Computed values

## orthorhombic CaMgAg in Cmcm, orthorhombic
r2SCAN results
product of resistivity and electron mean free path along the least favourable axis: 17.7 ×10⁻¹⁶ Ω m²

## Sr2Mg2Zn in C2/c
r2SCAN results
modulus of the magnesium nuclear quadrupole coupling e²Qq/h: 3.10 MHz
highest NQR transition frequency for Mg: 0.834 MHz
zz component of the Zn electric-field-gradient tensor in its principal axis system: -1.75 ×10²¹ V/m²
ηQ(Zn): 0.03
modulus of the zinc nuclear quadrupole coupling e²Qq/h: 5.17 MHz
highest NQR transition frequency for Zn: 1.55 MHz